First-principles data

Sb2OSe2 [C2/m, #12] by r2SCAN+rVV10 -> convex hull distance ΔE_hull 6 meV per atom, cohesive energy of the solid 3.44 eV/atom, ρ_calc 5.80 g/cc, formation energy with SOC -0.658 eV/atom
Sn2InNaF8 [P2/m, #10] by r2SCAN+rVV10 -> convex hull distance ΔE_hull 76 meV per atom, cohesive energy of the solid 4.10 eV/atom, ρ_calc 4.81 g/cc, formation energy with SOC -2.608 eV/atom
VNa6Br6Cl2 [Fm-3m, #225] by r2SCAN+U+rVV10 -> convex hull distance ΔE_hull 18 meV per atom, ρ_calc 3.22 g/cc
DyUSe4 [C2/m] by r2SCAN+rVV10 (remark: 4f levels left out) -> convex hull distance ΔE_hull 65 meV per atom, ρ_calc 6.66 g/cc, net non-4f magnetic moment 0.00 μB per formula unit